Computed values

La2PoO2 (space group I4/mmm, tetragonal) by r2SCAN + SOC => energy separation of the spin-split valence bands 0.00 meV, valence-band spin-splitting coefficient α 0.00 eV Å, magnitude of the conduction-band spin splitting 0.00 meV, SOC-induced spin-splitting parameter α (conduction band) 0.00 eV Å